crystal  symmetry  method  result
BaCaZr₂O₆  P4/mmm  rigid-ion Morse (force field)  unit cell volume (10 atoms) 143.9 Å³
AgGa₇  Fm3̄m  DFT-r2SCAN  cell volume V 564.2 Å³; number of formula units Z 4